Computed values

1. TiTa5C6 (space group C2/m): DFT-r2SCAN magnetic moment 0.00 μB per formula unit
2. K2NiF4-type ZrBa2O4: DFT-HSE06 magnetic moment 0.00 μB per formula unit
3. monoclinic HoK3O3 (space group C2/m): DFT-r2SCAN (remark: 4f moments left out) magnetic moment 0.00 μB per formula unit
4. triclinic WNbCsO5F2 (space group P1): r2SCAN+rVV10 magnetic moment 0.00 μB per formula unit
5. B2 MgY (space group Pm-3m): r2SCAN+rVV10 magnetic moment 0.00 μB per formula unit
6. rhombohedral Bi2SrSe4 (space group R-3m): vdW-DF-cx magnetic moment 0.00 μB per formula unit